At the DFT (r2SCAN) level, Co4InS8 (space group F-43m) shows an energy above the convex hull of 78 meV/atom, an E_coh of 3.93 eV per atom, a density of states at the Fermi energy of 0.84 per eV per atom, a bare electronic specific heat coefficient γ of 25.7 mJ/(mol K²) and a calculated density of 4.40 g cm⁻³. At the r²SCAN+U+rVV10 level, HgVSbI₆ (space group P312) shows an energy above the convex hull of 112 meV/atom, a density of states at the Fermi energy of 0.41 per eV per atom, a bare electronic specific heat coefficient γ of 8.82 mJ/(mol K²), a calculated density of 5.55 g cm⁻³ and a spin-orbit-corrected formation energy per atom of -0.356 eV per atom.